First-principles data

La2Cu4As3P (#38) | r2SCAN | unit-cell volume: 365.8 Å³ | number of formula units Z: 2
B2 TiCu (#221) | TPSS | unit cell volume: 28.30 Å³ | number of formula units Z: 1 | volume per atom: 14.15 Å³
Ti3Pd5 (#123) | PBE | conventional cell volume (8 atoms): 125.2 Å³
Ag2AuBi (#63) | r2SCAN | conventional cell volume: 336.5 Å³ | number of formula units Z: 4 | volume per atom: 21.03 Å³
bismuth triiodide (BiI3) (#162) | r2SCAN+rVV10 | cell volume V (8 atoms): 343.9 Å³
CoCu (#10) | PET-OMat-S (machine-learned potential) | volume of the conventional unit cell: 68.04 Å³ | number of atoms in the cell: 6 | volume per atom: 11.34 Å³
WAu3 (#59) | r2SCAN | cell volume: 135.1 Å³ | number of atoms in the cell: 8
InGa5As6 (#156) | GFN1-xTB (tight binding) | cell volume V (Z = 1): 290.8 Å³
Ge3Si (#166) | r2SCAN | volume of the unit cell (hexagonal axes): 529.7 Å³ | number of formula units Z: 6
sodium scandium tetrafluoride (NaScF4) (#166) | PBEsol | conventional cell volume (hexagonal axes, Z = 3): 218.5 Å³
Y4TiNi3O12 (#2) | SevenNet-0 (machine-learned potential) | unit cell volume (20 atoms): 225.3 Å³
PbFCl-type SrFCl | PBE | unit cell volume (Z = 2): 122.2 Å³
RbCrCl3 (#14) | r2SCAN+rVV10 | unit cell volume: 511.8 Å³ | number of formula units Z: 4
SnSi2O6 (#5) | rigid-ion Morse (force field) | cell volume V: 266.8 Å³ | number of atoms in the cell: 18 | volume per atom: 14.82 Å³
Ag4AuSn (#5) | PET-MAD-S 1.6 (machine-learned potential) | cell volume: 220.1 Å³ | number of atoms in the cell: 12
Ta2RhAl5 (P4/mmm) | PBE | unit cell volume (8 atoms): 127.6 Å³ | volume per atom: 15.95 Å³